[DFT-r2SCAN] UAl3C3 in P63/mmc: unscreened Drude ħω_p = 2.30 eV, minimum principal-axis bare plasma energy ħω_p,min = 0.17 eV, lowest plasmon excitation energy = 17.95 eV, α_s (opaque sample) = 65 %, visible transmittance T_vis at a film thickness of 10 nm = 41 %, hyperbolic spectral bandwidth Δ(ħω) = 0.21 eV
[r²SCAN+rVV10] CsSr2YBr8 in P2/m, no. 10: hull distance = 97 meV/atom, atomisation energy per atom = 3.94 eV atom⁻¹, density = 3.75 g/cm^3
[r²SCAN+U] CaLaFeO4 in P4/nmm, no. 129: cell volume per atom = 13.1 Å³/atom
[DFT-r2SCAN] YTa3Al8 in R3m, no. 160, on the lattice of YZr3Al8: ⟨d_NN⟩ = 2.746 Å, mean distance between the tantalum site and the 16 closest atoms = 3.163 Å
[DFT-r2SCAN] Cu2Ga in R3m, no. 160: density = 8.59 g/cm^3, ΔE vs. competing phases = 19 meV/atom, atomisation energy per atom = 3.64 eV atom⁻¹, density of states at the Fermi level = 0.17 per eV per atom
[DFT-r2SCAN] Y2Rh2Pd in P4/mbm, no. 127: intraband plasma frequency = 2.92 eV, RMS Fermi velocity = 4.26 ×10⁵ m/s, resistivity–mean free path product (ρλ) = 28.4 ×10⁻¹⁶ Ω m², ħω_p,min = 2.61 eV, maximum plasma frequency = 3.46 eV, ρλ product along the best axis = 24.1 ×10⁻¹⁶ Ω m²
[r²SCAN+rVV10] melt-quenched amorphous 93SiO2–7P2O5 (mol%) (remark: a learned potential made the glass; the cells have voids): dielectric constant (electronic part) = 2.14, static dielectric constant ε_0 = 3.88
[DFT-r2SCAN] CoNi2RhIr in P21/m, no. 11: DOS at the Fermi level = 1.05 per eV per atom
[DFT-r2SCAN] Mg30ZnSnO32 in P4/mmm, no. 123: shortest Zn–O bond length = 1.95 Å, shortest Mg–O bond length = 1.96 Å, shortest Sn–O bond length = 2.29 Å
[DFT-r2SCAN] LaAu3Zn in Pnma, no. 62: DOS at the Fermi level = 0.44 per eV per atom
[r²SCAN+rVV10] Ca2LaUS6 in R3, no. 146: DOS effective mass m_d* of the conduction band = 17 m0, CB effective density of states at 300 K = 1.7e+21 cm^-3, CB1–CB2 separation within the CBM spin channel = 0.01 eV, hole DOS effective mass = 27 m0, hole effective density of states (Nv) at 300 K = 3.6e+21 cm^-3, energy offset ΔE to the next same-spin valence band = 0.54 eV
[r²SCAN+rVV10] CsAlSi in P4/nmm, no. 129: ε_1 at 633 nm = 14, imaginary relative permittivity (2nk) at 633 nm = 5.5